r²SCAN gives As<sub>2</sub>CaHoNi<sub>2</sub> in P6<sub>3</sub>/mmc, #194 a bulk modulus B of 97 GPa.

r2SCAN+rVV10 gives amorphous (SiO<sub>2</sub>)<sub>0.701</sub>(B<sub>2</sub>O<sub>3</sub>)<sub>0.26</sub>(Li<sub>2</sub>O)<sub>0.039</sub> (remark: a learned potential made the glass) a material density of 2.177 g/cc, a modulus of elasticity of 47.564 GPa, an avg. CN of cations of 3.622, an average distance between bonded atoms of 1.558 angstrom and a ΔE<sub>form</sub> of -2.792 eV per atom.